Computed values

compound & space group & case & functional & four-phonon contribution to the total scattering rate of heat-carrying phonons at room temperature (BTE, r2SCAN+U) [%] & phonon mean free path at 50% cumulative lattice thermal conductivity at room temperature (BTE, r2SCAN+U) [nm] \\
\hline
Mn$_2$SiO$_4$ & Fd-3m & temperature: 300 & r2SCAN+U & 8.6 & 37.1 \\